Calculated properties

MACE-MPA-0 (machine-learned potential) run on PdNiGe in P2_1/m, no. 11 finished: volume of the unit cell = 83.82 Å³, number of atoms in the cell = 6
GFN1-xTB (tight binding) run on BiTe in F-43m, no. 216 finished: conventional cell volume (Z = 4) = 364.3 Å³
r2SCAN+rVV10 run on AgCoP2Se6 in C2/c finished: unit cell volume (Z = 4) = 926.4 Å³
r2SCAN+SOC run on TaNbWMo in I4/mmm, no. 139 finished: cell volume = 267.5 Å³, number of formula units Z = 4, volume per atom = 16.72 Å³